| Crystal | Symmetry | System | Method | Sommerfeld coefficient γ [mJ/(mol K²)] |
|---|---|---|---|---|
| CGaV2 MAX phase | - | biaxially strained by +1% in the (0001) plane | PBEsol+DMFT | 6.552 |
| CoHfSc | Ima2, orthorhombic | - | PBEsol+DMFT | 8.211 |
| CoFe2Mn2 | Cm, monoclinic | - | PBEsol+DMFT | 38.985 |
| AsGe2PRu4Y2 | Amm2, orthorhombic | - | PBEsol+DMFT | 7.89 |
| Cu2Ti | Cmcm, orthorhombic | - | PBEsol+DMFT | 4.341 |
| AgRu2 | R32, rhombohedral | - | PBEsol+DMFT | 14.826 |
| Sc3RuPt2 | P4/mmm | (110) surface, 7.0 Å film | PBEsol+DMFT | 12.684 |
| rhombohedral CuLaO3 | - | biaxially strained by +0.5% in the (0001) plane | PBEsol+DMFT | 3.725 |